DFT results

[DFT-r2SCAN] Hf2 O6 Pb1 Sr1 [Pmn2₁]: unit cell volume = 276.2 Å³, number of formula units Z = 2
[DFT-r2SCAN] Ag8 Cu1 [I4/mmm]: unit cell volume (18 atoms) = 299.7 Å³
[DFT-HSE06] Co6 Ge4 Hf1 [P-6m2]: unit cell volume (Z = 1) = 136.9 Å³
[DFT-PBEsol] cesium silver antimony chloride double perovskite: unit cell volume = 1180 Å³, number of atoms in the cell = 40, volume per atom = 29.49 Å³
[DFT-PBE] Ag1 Cd2 Rh1 [Fm-3m]: volume of the conventional unit cell (Z = 4) = 286.9 Å³, volume per atom = 17.93 Å³
[r²SCANh] O13 Pb4 Te1 Ti3 [R3m]: unit-cell volume (hexagonal axes) = 826.6 Å³, number of formula units Z = 3
[DFT-r2SCAN] Al4 Ca1 Sc1 [R-3m]: volume of the conventional unit cell (hexagonal axes) = 702.0 Å³, number of atoms in the cell = 36
[DFT (LDA)] Ga1 Ge1 Se1 [C2/m]: volume of the conventional unit cell = 279.3 Å³, number of formula units Z = 4